DFT results

hexagonal CeHPo in P-6m2 by r²SCAN => cell volume V 70.35 Å³, number of atoms in the cell 3
orthorhombic CsMg2Cu2As3 in Pmmm by PBEsol => volume of the conventional unit cell 181.5 Å³, number of atoms in the cell 8, volume per atom 22.69 Å³
orthorhombic TaMoGe2Si2 in Amm2 by LDA => conventional cell volume (Z = 2) 173.6 Å³, volume per atom 14.47 Å³
β-quartz SiO2 by LDA => unit cell volume 121.7 Å³, number of atoms in the cell 9